Simulation summary

Calculations on GdFeC$_{2}$ in Amm2, no. 38 with r²SCAN yield an E$_{hull}$ of 19 meV per atom, a cohesive energy per atom of 6.21 eV/atom, a N(E$_{F}$) of 0.09 per eV per atom, a band-structure Sommerfeld coefficient γ$_{band}$ of 0.84 mJ/(mol K²) and a theoretical density of 7.71 g/cm^3.

With GGA-PBEsol, we obtain for Ba$_{2}$MgAl$_{2}$As$_{4}$ in C2/m, no. 12 a lowest optical phonon frequency at Γ (imaginary shown as negative) of 48.22 cm^-1, an average linear thermal expansion coefficient at 300 K of 15.09 10⁻⁶/K, a mode-averaged Grüneisen parameter at T = 300 K of 1.369, a Cp (300 K) of 215.01 J/(mol K) and a third-law entropy at 298.15 K of 328.95 J/(mol K).

Calculations on VIrAl$_{2}$ in P4/mmm, no. 123 with PBEsol+DMFT yield an electronic specific heat coefficient of 11.448 mJ/(mol K²).

With r²SCAN, we obtain for Hf2PN in P63/mmc an E$_{hull}$ of 109 meV per atom, a cohesive energy per atom of 6.79 eV/atom, a N(E$_{F}$) of 0.12 per eV per atom, a band-structure Sommerfeld coefficient γ$_{band}$ of 1.12 mJ/(mol K²), a theoretical density of 11.47 g/cm^3 and an energy of formation including the spin-orbit interaction of -1.565 eV/atom.

With r²SCAN, we obtain for Zr$_{5}$InGa$_{2}$ in I4/mcm, no. 140 an E$_{hull}$ of 26 meV per atom, a cohesive energy per atom of 5.06 eV/atom, a N(E$_{F}$) of 0.66 per eV per atom, a band-structure Sommerfeld coefficient γ$_{band}$ of 12.40 mJ/(mol K²) and a theoretical density of 6.92 g/cm^3.

Calculations on L10 NbIr ((100) biaxial strain, ε = -0.8%) with PBEsol+DMFT yield an electronic specific heat coefficient of 4.068 mJ/(mol K²).

Calculations on ZrV$_{4}$Se$_{10}$ in P-3m1, no. 164 with PBEsol+DMFT yield an electronic specific heat coefficient of 77.79 mJ/(mol K²).

With r²SCAN, we obtain for Cu$_{2}$AgZn$_{8}$ in C2/m, no. 12 an E$_{hull}$ of 45 meV per atom, a cohesive energy per atom of 2.07 eV/atom, a N(E$_{F}$) of 0.20 per eV per atom, a band-structure Sommerfeld coefficient γ$_{band}$ of 5.3 mJ/(mol K²) and a theoretical density of 8.38 g/cm^3.

Calculations on Na$_{2}$PuSnSe$_{4}$ in P2/m, no. 10 with r2SCAN+rVV10 yield an E$_{hull}$ of 26 meV per atom, a cohesive energy per atom of 3.80 eV/atom, a N(E$_{F}$) of 0.29 per eV per atom, a band-structure Sommerfeld coefficient γ$_{band}$ of 5.52 mJ/(mol K²), a theoretical density of 5.85 g/cm^3 and an energy of formation including the spin-orbit interaction of -1.261 eV/atom.

Calculations on Zr$_{5}$CN$_{4}$ in I4/m, no. 87 with r²SCAN yield an E$_{hull}$ of 3 meV per atom, a cohesive energy per atom of 7.31 eV/atom, a N(E$_{F}$) of 0.31 per eV per atom, a band-structure Sommerfeld coefficient γ$_{band}$ of 7.3 mJ/(mol K²) and a theoretical density of 7.10 g/cm^3.

With r²SCAN, we obtain for MgCo$_{6}$GaC$_{2}$ in Fm-3m, no. 225 an E$_{hull}$ of 100 meV per atom, a cohesive energy per atom of 4.78 eV/atom, a N(E$_{F}$) of 0.34 per eV per atom, a band-structure Sommerfeld coefficient γ$_{band}$ of 7.9 mJ/(mol K²) and a theoretical density of 7.44 g/cm^3.

Calculations on Tb2Co3Si5 in Ibam with r²SCAN yield an E$_{hull}$ of 0.0 meV per atom, a N(E$_{F}$) of 0.46 per eV per atom, a band-structure Sommerfeld coefficient γ$_{band}$ of 10.8 mJ/(mol K²), a theoretical density of 7.17 g/cm^3 and a net magnetic moment excluding 4f moments of 0.62 μB per formula unit.